Simulation summary

At the BEEF-vdW, on RPBE's structures level, the TaNb6Al (100) surface [#65] (slab: large) shows a BEEF-vdW-computed energy of adsorption for CO of -2.34 eV.

At the BEEF-vdW, on RPBE's structures level, the (10-10) surface of Ta2V3Ge [P63/mmc] shows a BEEF-vdW-computed energy of adsorption for CO of -3.08 eV.